Calculated properties

formula; symmetry; functional; result
KRbCdCl2Br2; #63; PET-OMAD-S+D3(BJ) (machine-learned potential); "unit-cell volume 847.9 Å³; number of atoms in the cell 28; volume per atom 30.28 Å³"
ZnSnCl6; #148; MACE-MPA-0 (machine-learned potential); "cell volume (hexagonal axes, 24 atoms) 604.8 Å³; volume per atom 25.20 Å³"
RhBi3; Pnma; r2SCAN+rVV10; "volume of the conventional unit cell 431.2 Å³; number of atoms in the cell 16"
Nd3B2N4; #71; DFT (r2SCAN); "unit cell volume 241.7 Å³; number of atoms in the cell 18"